DFT results

crystal; case; theory; interfacial adhesion work with MgO(001) computed using r2SCAN+rVV10 [J m-2]; ratio of work of adhesion to work of cohesion for the interface with MgO(001) (DFT, r2SCAN+rVV10)
B2 TiCo; partner: MgO(001); r²SCAN+rVV10; 2.40; 0.40
L21 Cu2TiAl; -; r²SCAN+rVV10; 1.54; 0.32